[r2SCAN] Na4AuPu3S8 (C2/m): mean Bader charge (Na) = 0.86 e, mean Bader charge (Au) = 0.37 e, mean Bader charge (Pu) = 1.87 e, mean Bader charge (S) = -1.18 e
[r²SCAN+U] NbVO4 (C2): mean Bader charge (Nb) = 2.90 e, mean Bader charge (V) = 1.98 e, mean Bader charge (O) = -1.22 e